{"formula": "NiAs-type magnesium telluride (MgTe)", "sg": "P6_3/mmc", "experiment": "MgTe (phase not stated): standard entropy 74.48 J/(mol K) (298.15 K)", "xc": "r2SCAN+rVV10", "vib. entropy (50 K) [J/(mol K)]": 9.8, "vib. entropy (100 K) [J/(mol K)]": 28.6, "vib. entropy (200 K) [J/(mol K)]": 57.2, "vib. entropy (298 K) [J/(mol K)]": 75.8, "vib. entropy (600 K) [J/(mol K)]": 109.8, "vib. entropy (1000 K) [J/(mol K)]": 135.2}
{"formula": "Bi6MnTe10", "sg": "R-3m", "xc": "r2SCAN+rVV10", "vib. entropy (50 K) [J/(mol K)]": 182, "vib. entropy (100 K) [J/(mol K)]": 406, "vib. entropy (200 K) [J/(mol K)]": 680, "vib. entropy (298 K) [J/(mol K)]": 845, "vib. entropy (600 K) [J/(mol K)]": 1139, "vib. entropy (1000 K) [J/(mol K)]": 1355}